- CsCl-type PdCa [Pm$\bar{3}$m], H$_\text{i}^{0}$, Ca-rich limit, 32-atom supercell: PBEsol energy of formation -0.63 eV
- Mg$_{2}$SiO$_{4}$ [Cmc2$_{1}$]: r²SCAN calculated minimum vertical band gap 5.746 eV; vs expt.: Mg2SiO4 (forsterite, olivine, Pnma): band gap 8.8 eV (approximate)